| formula | space group | theory | magnetic moment [μB/atom] |
|---|---|---|---|
| Gd3Rb2TlS6 | C2/m | B1WC | 1.75 |
| TiBi2 | Fddd | r2SCAN meta-GGA | 0.00 |
| ordered Ga0.5Al1.5O3 | Ia-3 | HSE06 hybrid DFT | 0.00 |
| berthierite (FeSb2S4) | Pnma | r2SCAN meta-GGA | 0.00 |